First-principles data

When the (001) surface of CaB2O4 (Pbcn) (ending in O over B) is calculated with DFT-r2SCAN, the specific surface energy is 0.4 J/m².

When NiRuZnGa (Pmmm) is calculated with DFT-r2SCAN, the C11 is 266 GPa, the C12 is 167 GPa, the C13 is 157 GPa, the C22 is 341 GPa, the C23 is 99.6 GPa and the C33 is 314 GPa.

We ran r2SCAN with HSE06 band edges on a vacancy on the Cl sublattice (V(Cl)) in monoclinic Cl1 H2 O6 Rb1 Se2 Zn1 (P2/c) and found that its unpaired electron count at charge +1 is 0.00, its unpaired electron count at charge 0 is 1 and its unpaired electron count at charge -1 is 0.00.

We ran MGGAC on rhombohedral rubidium copper fluoride (RbCuF6) (R-3m) (on the lattice of RbAgF6) (remark: doubtful) and found that its CBM effective mass is 4.89 m₀.